Simulation summary

With SG4, we obtain for GaIn₂Sr₆Si₃ (C2) a unit cell volume of 726.1 Å³ and a number of formula units Z of 2.